According to SevenNet-0 (machine-learned potential), Co4MnNi3B4 [Amm2] has a transverse sound velocity vt of the polycrystalline aggregate of 3.273 km s⁻¹ and a Debye temperature derived from elastic moduli of 528.5 K.
According to HSE06 hybrid DFT, TiCu5 [F-43m] has a theoretical band gap of 0.00 eV.
According to r²SCAN+rVV10 with HSE06 band edges, a substitutional fluorine impurity at the selenium site (FSe) in 2H-MoSe2 [P63/mmc] has a zero-phonon line for hole capture in charge state 0 of 0.76 eV, an E_rel (h⁺ capture at q = 0) of 0.37 eV, an average phonon energy for hole capture in charge state 0 of 20 meV, a Huang–Rhys factor (lower bound) for hole capture in the 0 charge state of 18.5, a classical barrier ΔEb for non-radiative hole capture in the 0 charge state of 0.10 eV and a luminescence peak if a centre of charge 0 captures a hole radiatively of 0.38 eV.
At the r2SCAN meta-GGA level, La2Pd3CuAs4 [P-4m2] shows a CIE 1976 lightness of 73, a CIELAB a* (+ red, − green) of -2, a CIELAB b* of -2 and a colour coordinate C* (CIELAB) of 3.
According to r2SCAN meta-GGA, NaHgPO4 [Cmcm] (for T = 300 K) has a 100 × F_cubic/F_harmonic at classical thermal displacements of 15.
At the r²SCAN+D4 level, Zn3Ge2Sb4 [P-43m] shows an atomic volume of 26.9 Å³/atom.
At the r2SCAN meta-GGA level, Ni2ZrGe [Pnma] shows a formation energy of -0.60 eV/atom.
According to r2SCAN meta-GGA, SrLa5F17 [P1] has a max. EO coefficient rij of 1.12 pm/V, a largest product of the cubed refractive index and the Pockels coefficient of 4.74 pm/V and a maximum n³r/ε with ε along the applied field of 0.37 pm/V.
According to r2SCAN meta-GGA, Ti3VC2Sb2 [P3m1] has a zz component of the V electric-field-gradient tensor in its principal axis system of 0.57 ×10²¹ V/m², a η of the EFG at V of 0.00, a V NQCC (absolute value) of 0.718 MHz and a highest nuclear quadrupole resonance frequency of vanadium of 0.154 MHz.
According to HSE06 hybrid DFT, CsSn3BiSb2 [Pnma] has a theoretical band gap of 0.81 eV.
According to r2SCAN meta-GGA, K2Zr2O5 [Pnna] has an electron density-of-states effective mass of 2.6 m₀, a NC (300 K) of 1.1e+20 per cm³, a gap to the next-higher conduction band of 0.00 eV, an effective mass of a hole (m*h) of 29 m₀, a mh* (DOS) of 28 m₀ and a VB effective density of states at 300 K of 3.8e+21 per cm³.
According to r²SCAN, with independent particles, Ba2GdReO6 [Fm-3m] has an Im(ñ) of the film at 193 nm of 0.39, an optical constant n of the film at a wavelength of 193 nm of 2.45 and a film thickness required to reach an optical density of 3 at 193 nm of 267 nm.
At the LC-ωPBE level, anhydrite (CaSO4) [Cmcm] shows a theoretical smallest valence-to-conduction band gap at the same k-point of 14.39 eV.
According to AFQMC on cohesion (against r²SCAN+rVV10), B3 AlSb has a ΔE_coh (AFQMC − DFT) of -0.02 eV/atom.
At the r2SCAN meta-GGA level, FeInUS3 [Cmcm] shows a magnetization M of 0.17 Bohr magnetons per atom.
According to HSE06 hybrid DFT, KRbBr2F2 [Cmme] ((2+2) SL) has a theoretical band gap of 3.53 eV.
At the r2SCAN meta-GGA level, the YHf2N3 (0001) surface [P-3m1] shows a specific surface energy of 2.24 J/m2.
According to HSE06 hybrid DFT, CsInH4 [F-43m] (remark: without LO-TO splitting) has a maximum zone-center phonon frequency (no LO-TO splitting) of 1689 1/cm.
At the DFT (PBEsol) level, Al3PAs2 [I-4m2] (+0.8% equibiaxial strain in (110)) shows an atomic volume of 22.2 Å³/atom.
At the r2SCAN meta-GGA level, ZrFeGa [Imma] shows a R(450 nm) of 48 %, a R(550 nm) of 51 %, a R(633 nm) of 54 % and a R(650 nm) of 54 %.
At the r2SCAN meta-GGA level, fluorine in an interstitial position (F_{i}) in Sc5SiS4 [I4/m] shows a binding energy (BE) of one additional F atom of 2.87 eV, a ΔV on adding one F atom of 13.3 Å3 and a net cell magnetic moment change ΔM for one added F atom of 0.00 Bohr magnetons.
According to r2SCAN meta-GGA, YSb2O4Cl [P4/mmm] has a Debye temperature derived from elastic moduli of 375.6 K.
According to r2SCAN meta-GGA, Fe5PtPdNi [Amm2] (-0.5% equibiaxial strain in (001)) has a magnetization M of 2.00 Bohr magnetons per atom.
At the r²SCAN+rVV10 level, MgHgSeS [R3m] shows a shortest Mg–S distance of 2.49 Å, a shortest Hg–S distance of 2.55 Å and a shortest Mg–Se distance of 2.57 Å.
At the r²SCAN with spin–orbit coupling level, Ni4Pt5Zn [P4/mmm] shows a total spin magnetisation (μ₀M_spin) of 0.44 T.
According to r²SCAN+rVV10, HgGeF5 [P-1] has a formation energy of -2.30 eV/atom.
At the r²SCAN+rVV10 level, MoO3 [Ama2] shows a formation energy of -2.06 eV/atom. In the lab, MoO3 (orthorhombic MoO3 type, Pnma) shows a formation enthalpy of -180.3 kcal/mol (298 K).
According to r2SCAN meta-GGA, Sc2Pt3In2 [C2/m] has an In NQCC (absolute value) of 197 MHz and a highest nuclear quadrupole resonance frequency of indium of 32.3 MHz.
According to MVS, Mo3PtSeS3Te4 [R3m] has a density of states N(E) averaged over approximately EF ± 0.4 eV of 0.292 states/eV per atom.
According to DFT (PBEsol), IrCo4 [C2/m] (-2.4% uniaxial strain along [100]) has an atomic volume of 11.0 Å³/atom.
According to r²SCAN+rVV10, the (100) surface of Yb2GeSe4 [P21/m] (ending in Ge (out of YbGe) over 2 Se, Yb (out of YbGe) and Yb) has a mean in-plane tensile surface stress of 1.3 N/m.
According to PET-MAD-S 1.6 (machine-learned potential), CuAuZnPbSe4 [I-4] has a lowest ω_opt(Γ) (< 0 if imaginary) of 21.81 1/cm.